Crystal, Space group, Functional, Remark, Result
Ba2InSn, P21/m, r²SCAN, -, energy above the hull (EAH) 17 meV per atom; atomisation energy per atom 3.16 eV atom⁻¹; density 5.15 g/cm3; SOC-corrected formation energy -0.735 eV atom⁻¹
TlRb2Cs3Br6, C2/m, r2SCAN+rVV10, -, energy above the hull (EAH) 33 meV per atom; atomisation energy per atom 3.09 eV atom⁻¹; density 4.07 g/cm3; SOC-corrected formation energy -1.801 eV atom⁻¹
In2UMoO8, Cmmm, r2SCAN+U, -, energy above the hull (EAH) 57 meV per atom; density 7.34 g/cm3
CdK2BrCl3, Immm, r2SCAN+rVV10, -, energy above the hull (EAH) 72 meV per atom; atomisation energy per atom 3.02 eV atom⁻¹; density 2.88 g/cm3
BaSn2GeBr8, P2/m, r2SCAN+rVV10, -, energy above the hull (EAH) 81 meV per atom; atomisation energy per atom 3.20 eV atom⁻¹; density 4.31 g/cm3; SOC-corrected formation energy -1.108 eV atom⁻¹
Rb3AgI2, I4/mmm, r2SCAN+rVV10, -, energy above the hull (EAH) 102 meV per atom; atomisation energy per atom 2.47 eV atom⁻¹; density 3.57 g/cm3; SOC-corrected formation energy -1.027 eV atom⁻¹
MnK2Po2, Ibam, r2SCAN+rVV10, -, energy above the hull (EAH) 0.0 meV per atom; atomisation energy per atom 2.91 eV atom⁻¹; density 4.83 g/cm3; SOC-corrected formation energy -0.787 eV atom⁻¹
CdPbAg2F6, P21/c, r²SCAN, -, energy above the hull (EAH) 47 meV per atom; atomisation energy per atom 3.42 eV atom⁻¹; density 6.77 g/cm3; SOC-corrected formation energy -1.892 eV atom⁻¹
VNpCsI6, P312, r2SCAN+U, -, energy above the hull (EAH) 39 meV per atom; density 4.31 g/cm3
ZnAl2SiO6, C2/c, r²SCAN, -, energy above the hull (EAH) 102 meV per atom; atomisation energy per atom 5.87 eV atom⁻¹; density 2.78 g/cm3
EuRbCs2F6, P21/c, r²SCAN, -, energy above the hull (EAH) 0.0 meV per atom; atomisation energy per atom 4.32 eV atom⁻¹; density 4.48 g/cm3
V2CuBaO7, Pnma, r2SCAN+U, -, energy above the hull (EAH) 0.0 meV per atom; density 4.43 g/cm3
YAuSnS3, Pnma, r²SCAN, -, energy above the hull (EAH) 46 meV per atom; atomisation energy per atom 4.44 eV atom⁻¹; density 5.66 g/cm3; SOC-corrected formation energy -1.155 eV atom⁻¹
Tl3NdEr2S6, C2/m, r2SCAN+rVV10, 4f levels left out, energy above the hull (EAH) 5 meV per atom; density 6.84 g/cm3; SOC-corrected formation energy -1.680 eV atom⁻¹
PbMgMnBr6, P-31c, r2SCAN+U+rVV10, -, energy above the hull (EAH) 33 meV per atom; density 4.80 g/cm3; SOC-corrected formation energy -1.273 eV atom⁻¹
Zn2Cr5P6O24, P-1, r2SCAN+U, -, energy above the hull (EAH) 0.0 meV per atom; density 3.95 g/cm3
Na3InPa2Te6, C2/m, r2SCAN+rVV10, -, energy above the hull (EAH) 56 meV per atom; atomisation energy per atom 3.88 eV atom⁻¹; density 5.93 g/cm3; SOC-corrected formation energy -0.978 eV atom⁻¹
TlP3O9, Cc, r²SCAN, -, energy above the hull (EAH) 0.0 meV per atom; atomisation energy per atom 4.93 eV atom⁻¹; density 4.14 g/cm3; SOC-corrected formation energy -2.009 eV atom⁻¹
Ti3O13P3, P21/m, r2SCAN+U, -, energy above the hull (EAH) 33 meV per atom; density 2.97 g/cm3
C8H8Cu2N8, P21/c, r2SCAN+rVV10, -, energy above the hull (EAH) 247 meV per atom; atomisation energy per atom 4.82 eV atom⁻¹; density 2.04 g/cm3
Zn3Rb4F10, I4/mmm, r²SCAN, -, energy above the hull (EAH) 0.0 meV per atom; atomisation energy per atom 3.79 eV atom⁻¹; density 4.74 g/cm3
Rb2HgI2F2, I4/mmm, r2SCAN+rVV10, -, energy above the hull (EAH) 0.0 meV per atom; atomisation energy per atom 2.82 eV atom⁻¹; density 5.47 g/cm3; SOC-corrected formation energy -1.801 eV atom⁻¹
C20H20N4, P-1, r2SCAN+rVV10, -, energy above the hull (EAH) 204 meV per atom; atomisation energy per atom 4.99 eV atom⁻¹; density 1.32 g/cm3
Cr2GdNaO8, I-4m2, r²SCAN, -, energy above the hull (EAH) 0.0 meV per atom; atomisation energy per atom 5.28 eV atom⁻¹; density 4.23 g/cm3